GGA-PBEsol predicts that PdNi3Si2 in P-6m2 has a unit-cell volume (Z = 1) of 69.55 Å³ and a volume per atom of 11.59 Å³.
r2SCAN+rVV10 predicts that Cu7Ge7Li22Te4 in R3m has a unit-cell volume (hexagonal axes) of 1862 Å³ and a number of atoms in the cell of 120.
PBEsol+U predicts that AuScSe2 in P3m1 has a unit-cell volume of 91.39 Å³, a number of atoms in the cell of 4 and a volume per atom of 22.85 Å³.
r²SCAN predicts that Ta4Mo3 in R-3m has a unit-cell volume (hexagonal axes) of 353.5 Å³ and a number of atoms in the cell of 21.
r2SCAN+SOC gives InAl2P2Sb in Imm2 a unit-cell volume (12 atoms) of 297.9 Å³ and a volume per atom of 24.82 Å³.
r²SCAN predicts that La3Au8Al3 in C2/m has a unit-cell volume (Z = 2) of 593.0 Å³.
r²SCAN predicts that AgCuMgSnTe4 in I-4 has a unit-cell volume of 507.8 Å³, a number of atoms in the cell of 16 and a volume per atom of 31.74 Å³.
GGA-PBE gives Al2BiLaO6 in P4/nbm a unit-cell volume (Z = 2) of 221.5 Å³.
r²SCAN gives NaGaB2O5 in Cc a unit-cell volume (36 atoms) of 485.6 Å³.
HSE06 predicts that Ga2Se4Zn in P-42m has a unit-cell volume (7 atoms) of 169.2 Å³.
LDA gives LuSe in F-43m a unit-cell volume (8 atoms) of 227.5 Å³.
PET-MAD-S 1.6 (machine-learned potential) predicts that Cd3Se4Zn in P-4m2 has a unit-cell volume (8 atoms) of 217.6 Å³.
r²SCAN gives Al2RhSc in Cmcm a unit-cell volume (Z = 4) of 272.0 Å³.
GGA-PBEsol gives Au6Pd in P4/mmm a unit-cell volume (Z = 1) of 125.6 Å³.
rev-vdW-DF2 predicts that S2Se2TaV in R3m has a unit-cell volume (hexagonal axes) of 350.0 Å³, a number of formula units Z of 3 and a volume per atom of 19.44 Å³.
GGA-PBEsol predicts that CdO2Te3Zn4 in R3m has a unit-cell volume (hexagonal axes, 30 atoms) of 656.8 Å³.
r2SCAN+rVV10 gives AuGaO2 in R-3m a unit-cell volume (hexagonal axes, Z = 3) of 142.7 Å³.
PET-MAD-S 1.6 (machine-learned potential) gives CHfMo in P3m1 a unit-cell volume of 41.73 Å³, a number of atoms in the cell of 3 and a volume per atom of 13.91 Å³.
r²SCAN gives Cd6SSeTe4 in C2 a unit-cell volume (24 atoms) of 693.1 Å³ and a volume per atom of 28.88 Å³.
GGA-PBEsol gives GaIr2Ta in I4/mmm a unit-cell volume of 118.5 Å³ and a number of formula units Z of 2.
MS1 gives Ca3O9SrTa2 in P-3m1 a unit-cell volume (15 atoms) of 228.3 Å³ and a volume per atom of 15.22 Å³.
r²SCAN gives C14 MgZn2 a unit-cell volume (12 atoms) of 192.1 Å³.
r²SCAN predicts that CdHgSe5Zn3 in R3m has a unit-cell volume (hexagonal axes) of 757.9 Å³ and a number of formula units Z of 3.
GGA-PBE predicts that CoRuSi4 in R-3m has a unit-cell volume (hexagonal axes) of 251.2 Å³ and a number of atoms in the cell of 18.